DFT results

Task: estimate the r2SCAN meta-GGA result for IrRuCaAs₂ (space group I4̄m2, no. 119).
Answer: abs. cross section per particle volume (small sphere in water, 400–700 nm) 18 μm²/μm³ and abs. cross section per particle volume (small sphere in water, 700–1350 nm) 5.8 μm²/μm³

Q: What does r2SCAN meta-GGA give for Ga₅Pt₂Sc₅ (space group C2/m, no. 12)?
A: The abs. cross section per particle volume (small sphere in water, 400–700 nm) is 15 μm²/μm³ and the abs. cross section per particle volume (small sphere in water, 700–1350 nm) is 5.0 μm²/μm³.

Q: What does r2SCAN+rVV10 give for IrTa₂S₆ (space group C2/m, no. 12)?
A: The abs. cross section per particle volume (small sphere in water, 400–700 nm) is 6.0 μm²/μm³ and the abs. cross section per particle volume (small sphere in water, 700–1350 nm) is 4.5 μm²/μm³.

Task: estimate the r2SCAN meta-GGA result for Ga₂MoTi₅ (space group P4̄m2, no. 115).
Answer: abs. cross section per particle volume (small sphere in water, 400–700 nm) 14 μm²/μm³ and abs. cross section per particle volume (small sphere in water, 700–1350 nm) 4.4 μm²/μm³

Task: estimate the r2SCAN meta-GGA result for CuPt₃Y₄ (space group Pm, no. 6).
Answer: abs. cross section per particle volume (small sphere in water, 400–700 nm) 19 μm²/μm³ and abs. cross section per particle volume (small sphere in water, 700–1350 nm) 6.5 μm²/μm³

Q: What does r2SCAN meta-GGA give for Cu3GeSe2S2 (space group Fmm2)?
A: The abs. cross section per particle volume (small sphere in water, 400–700 nm) is 9.9 μm²/μm³ and the abs. cross section per particle volume (small sphere in water, 700–1350 nm) is 14 μm²/μm³.

Task: estimate the r2SCAN meta-GGA result for Pd₃Mg₅ (space group I4/mcm, no. 140).
Answer: abs. cross section per particle volume (small sphere in water, 400–700 nm) 27 μm²/μm³ and abs. cross section per particle volume (small sphere in water, 700–1350 nm) 2.1 μm²/μm³

Q: What does r2SCAN meta-GGA give for Sc₆Ge₂SbSe₃ (space group C2/m, no. 12)?
A: The abs. cross section per particle volume (small sphere in water, 400–700 nm) is 16 μm²/μm³ and the abs. cross section per particle volume (small sphere in water, 700–1350 nm) is 5.1 μm²/μm³.

Task: estimate the r2SCAN meta-GGA result for Pt₅Pd₅Mo₂ (space group C2/m, no. 12).
Answer: abs. cross section per particle volume (small sphere in water, 400–700 nm) 7.8 μm²/μm³ and abs. cross section per particle volume (small sphere in water, 700–1350 nm) 2.3 μm²/μm³

Task: estimate the r2SCAN meta-GGA result for NiYSi₃ (space group Cmmm, no. 65).
Answer: abs. cross section per particle volume (small sphere in water, 400–700 nm) 12 μm²/μm³ and abs. cross section per particle volume (small sphere in water, 700–1350 nm) 5.4 μm²/μm³

Task: estimate the r2SCAN meta-GGA result for TaHf₂N₄ (space group Fd3̄m, no. 227).
Answer: abs. cross section per particle volume (small sphere in water, 400–700 nm) 7.4 μm²/μm³ and abs. cross section per particle volume (small sphere in water, 700–1350 nm) 25 μm²/μm³

Task: estimate the r2SCAN meta-GGA result for AgGd₂ (space group I4/mmm, no. 139).
Answer: abs. cross section per particle volume (small sphere in water, 400–700 nm) 20 μm²/μm³ and abs. cross section per particle volume (small sphere in water, 700–1350 nm) 7.0 μm²/μm³

Q: What does r2SCAN meta-GGA give for AlZn₂Pd₄La (space group R3̄m, no. 166)?
A: The abs. cross section per particle volume (small sphere in water, 400–700 nm) is 27 μm²/μm³ and the abs. cross section per particle volume (small sphere in water, 700–1350 nm) is 3.6 μm²/μm³.

Q: What does r2SCAN meta-GGA give for Ta₂Ge (space group Pnma, no. 62)?
A: The abs. cross section per particle volume (small sphere in water, 400–700 nm) is 13 μm²/μm³ and the abs. cross section per particle volume (small sphere in water, 700–1350 nm) is 4.3 μm²/μm³.

Q: What does r2SCAN meta-GGA give for AuIrLa₂ (space group R3̄m, no. 166)?
A: The abs. cross section per particle volume (small sphere in water, 400–700 nm) is 17 μm²/μm³ and the abs. cross section per particle volume (small sphere in water, 700–1350 nm) is 5.5 μm²/μm³.

Task: estimate the r2SCAN meta-GGA result for TiCuGa (space group Imma).
Answer: abs. cross section per particle volume (small sphere in water, 400–700 nm) 18 μm²/μm³ and abs. cross section per particle volume (small sphere in water, 700–1350 nm) 5.6 μm²/μm³